According to r2SCAN+rVV10, InTe (C2/m) has an energy of exfoliation of 14.9 meV/Å^2, an exfoliation energy per atom of 69 meV per atom and a monolayer ionization energy of 5.36 eV.
According to r2SCAN+rVV10, GeO (germanous oxide) (Pca21) has an energy of exfoliation of 20.8 meV/Å^2, an exfoliation energy per atom of 62 meV per atom, a monolayer ionization energy of 6.15 eV and a χ (monolayer) of 2.49 eV.